Computed values

Hf3Zr3Ge2Si (P-62m, No. 189) by BEEF-vdW → average volume per atom 19.9 A^3/atom
BiCuS (P1, No. 1) by r2SCAN + spin-orbit coupling (remark: The undoped crystal's own electrons and holes change the coefficient by 10 μV/K or more up to 10²¹ per cm³ at 300 K, up to 10²¹ at 600 K and up to 10²¹ at 900 K, and the second set's often at heavier doping and lower temperature too. Those values, of which some even have their sign reversed, hang on the overlap, and on giving electrons and holes the same relaxation time. r2SCAN can close a real gap. HSE06 gives these bands no gap) → S (undoped, third-best conducting axis, 300 K) 37 uV/K, S (undoped, third-best conducting axis, 600 K) 40 uV/K, S (undoped, third-best conducting axis, 900 K) 42 uV/K
PdAu2In4 (R-3m, No. 166) by optB88-vdW (remark: doubtful: it includes the strain energy of another functional's geometry) → ΔH_f -0.27 eV per atom
GdScS3 (Pnma) by r2SCAN → total magnetic moment per atom 0.00 Bohr magnetons per atom
CaHfV2O8 (I-4m2, No. 119), at 600 kelvin by r2SCAN → median heat-carrier MFP 6.8 nm, median heat-carrier speed 3.0 km s⁻¹, κ-weighted median phonon relaxation time 2.1 ps
Y4Bi3 (I-43d, No. 220), Sn-on-Bi substitution (Sn_Bi), 1 of 12 replaced by optB88-vdW → electronic density of states near the Fermi level (within about 0.4 eV) 0.922 states/eV per atom
6R-tantalum(IV) selenide by r2SCAN+rVV10 → ρ × λ (worst axis) 155 ×10⁻¹⁶ Ω m², degree of transport spin polarisation 3 %
La3MgPd2 (P4/mmm, No. 123) by r2SCAN → ħω_p (intraband, unscreened) 3.95 eV, lowest principal unscreened plasma frequency 3.71 eV, lowest plasmon energy 10.55 eV, −ε_1/ε_2 at 633 nm 0.02, opaque-surface solar absorptance α_sol 42 %, visible light transmittance of a 10 nm film 29 %
NbW4Mo (C2/m), at 4 GPa by r2SCAN → lowest Γ-point phonon frequency excluding acoustic modes (imaginary reported as negative) 152.2 cm^-1
gallium sesquisulfide (C2/m, No. 12) by LDA → lowest Γ-point phonon frequency excluding acoustic modes (imaginary reported as negative) 35.45 cm^-1
amorphous Ge34Sb34Se32 by r2SCAN+rVV10 (remark: a learned potential made the glass) → mass density (ρ) 5.386 g/cm^3, Young's modulus 36.603 GPa, CN_avg 3.090, mean nearest-neighbour bond distance 2.620 Å, energy of formation from the elements -0.019 eV per atom
La2Pt3AuGa4 (P-4m2, No. 115) by r2SCAN → reflectance at 450 nm 50 %, reflectance at 550 nm 52 %, reflectance at 633 nm 62 %, reflectance at 650 nm 64 %
MgTa2S4(0 1 0) slab (Imm2, No. 44), 2 S termination above 2 Ta by r2SCAN → work function Φ 5.87 eV
Bi2TaVO8 (P2/c, No. 13) by WC → theoretical minimum direct band gap 2.570 eV
Rb3Li2RhF9 (P-3m1, No. 164) by HSE06 → largest magnitude of the magnetisation integrated over one Rh-centred atomic sphere 0.63 Bohr magnetons
amorphous As42Ge18Te40 by r2SCAN+rVV10 (remark: a learned potential made the glass; this method failed its lab check; its conductivities tend to be low) → k_AF (T = 100 K) 0.125 W m⁻¹ K⁻¹, k_AF (T = 150 K) 0.131 W m⁻¹ K⁻¹, k_AF (T = 200 K) 0.134 W m⁻¹ K⁻¹, k_AF (T = 250 K) 0.135 W m⁻¹ K⁻¹, k_AF (T = 400 K) 0.136 W m⁻¹ K⁻¹, k_AF (T = 500 K) 0.137 W m⁻¹ K⁻¹